First-principles data

| crystal | space group | functional | color coordinate L* | a* value | b* value | chroma (C*ab) |
|---|---|---|---|---|---|---|
| HfTiCSb | P6₃mc, hexagonal | r2SCAN meta-GGA | 78 | 0.00 | 13 | 13 |
| V₄AuInC₂ | P6̄m2, hexagonal | r2SCAN meta-GGA | 80 | 2 | 3 | 3 |
| Zr₅In₆ | Immm, orthorhombic | r2SCAN meta-GGA | 77 | 1 | 2 | 2 |
| Sc₈SiSe₄S₃ | R3̄m, rhombohedral | r2SCAN meta-GGA | 62 | -4 | 6 | 7 |
| Ti2RhPdCu2Al2 | P-4m2 | r2SCAN meta-GGA | 74 | 3 | 7 | 8 |
| BaHf₃N₄ | P6₃/mmc, hexagonal | r2SCAN meta-GGA | 66 | 34 | 44 | 56 |
| La₃Au₈In₃ | Immm, orthorhombic | r2SCAN meta-GGA | 83 | 1 | 11 | 11 |
| ZrFe₄Au | F4̄3m, cubic | r2SCAN meta-GGA | 81 | -1 | 6 | 6 |
| NbSe₅ | Cmcm, orthorhombic | r2SCAN+rVV10 | 68 | 1 | 9 | 9 |
| FrZnSbTe3 | Cmcm | r2SCAN+rVV10 | 72 | -4 | 5 | 7 |
| MgPd₁₂Bi₃ | P4/mmm, tetragonal | r2SCAN meta-GGA | 85 | -1 | 1 | 1 |
| Y₆Sb₅S | C2/m, monoclinic | r2SCAN+rVV10 | 68 | 0.00 | 1 | 1 |
| YPt3P | I4mm | r2SCAN meta-GGA | 73 | 11 | -5 | 12 |
| eta-phase Ti₄Fe₂O | - | r2SCAN meta-GGA | 77 | 1 | -1 | 1 |
| Ba2Pd6GeSb | C2/m | r2SCAN meta-GGA | 76 | 0.00 | -1 | 1 |
| Sr₂Rh₃IrGa₄ | P4̄m2, tetragonal | r2SCAN meta-GGA | 82 | 1 | 4 | 4 |
| FeNiPd₄ | Cmmm, orthorhombic | r2SCAN meta-GGA | 87 | -1 | 3 | 4 |
| WCrAl | P3m1, trigonal | r2SCAN meta-GGA | 81 | -2 | 1 | 2 |
| Ca₂Ni₄GaSn₃ | P4̄m2, tetragonal | r2SCAN meta-GGA | 80 | 1 | 14 | 14 |
| La₂Mg₃Ni₂Al | Cm, monoclinic | r2SCAN meta-GGA | 82 | -1 | 0.00 | 1 |
| Sc₃MgO | Cmcm, orthorhombic | r2SCAN meta-GGA | 74 | 2 | 2 | 3 |
| Ti₂N | R3̄m, rhombohedral | r2SCAN meta-GGA | 76 | 0.00 | 2 | 2 |
| Ti₂RhPt₆ | C2/m, monoclinic | r2SCAN meta-GGA | 83 | 0.00 | -1 | 1 |
| Fe3Co | R-3m | r2SCAN meta-GGA | 78 | 0.00 | 0.00 | 0.00 |
| SrZn₂Ga₂ | I4/mmm, tetragonal | r2SCAN meta-GGA | 81 | 3 | 7 | 8 |
| Co2AlSi | P4/mmm | r2SCAN meta-GGA | 69 | -2 | -6 | 7 |
| Ta₂NbRh | Ama2, orthorhombic | r2SCAN meta-GGA | 85 | -1 | -1 | 2 |
| La₂AgAl₅ | Cmcm, orthorhombic | r2SCAN meta-GGA | 82 | 3 | 0.00 | 3 |
| Ag₂AuF₈ | C2/m, monoclinic | r2SCAN meta-GGA | 80 | -18 | 23 | 29 |
| Y₉Mg₅Ni₄ | P4/mmm, tetragonal | r2SCAN meta-GGA | 76 | 3 | -1 | 3 |
| YSn3 | I4/mmm | r2SCAN meta-GGA | 88 | 0.00 | 1 | 1 |
| Sc2CrFe3 | P63/mmc | r2SCAN meta-GGA | 79 | 1 | 3 | 3 |